First-principles data

Task: estimate the PBEsol result for Sr2ZrTiO6 [Amm2].
Answer: cell volume 263.5 Å³ and number of formula units Z 2

Q: What does PET-OMat-S (machine-learned potential) give for NbCo [Pnma]?
A: The volume of the unit cell (8 atoms) is 116.1 Å³ and the volume per atom is 14.51 Å³.